Calculated properties

PBEsol+DMFT predicts that Ti2Mo5 intermetallic (R-3m, #166) has a highest long-lived on-site d-electron moment in the paramagnetic (PM) phase of 0.088 Bohr magnetons and a highest instantaneous on-site magnetic moment of the d electrons of 1.762 Bohr magnetons. PBEsol+DMFT predicts that the point defect Fe_Mn in H2MnO5Se (C2/c, #15) (1 out of 4) (remark: not the ground state) has a highest long-lived on-site d-electron moment in the paramagnetic (PM) phase of 4.846 Bohr magnetons and a highest instantaneous on-site magnetic moment of the d electrons of 4.862 Bohr magnetons. PBEsol+DMFT predicts that the (0001) surface of chromium nitride (Cr3N2) (R-3c, #167) (4.7-Å-thick slab) has a highest long-lived on-site d-electron moment in the paramagnetic (PM) phase of 0.315 Bohr magnetons and a highest instantaneous on-site magnetic moment of the d electrons of 2.007 Bohr magnetons. PBEsol+DMFT predicts that the (100) surface of Hf2TiGa2 (P4/mbm) (3.5 Å film) has a highest long-lived on-site d-electron moment in the paramagnetic (PM) phase of 1.299 Bohr magnetons and a highest instantaneous on-site magnetic moment of the d electrons of 1.972 Bohr magnetons.